1. BaSr3 (Fm-3m, no. 225): DFT-PBE conventional cell volume (16 atoms) 949.4 Å³
2. SbInS3 (R3c, no. 161): DFT-PBEsol unit cell volume (hexagonal axes, Z = 6) 724.5 Å³, volume per atom 24.15 Å³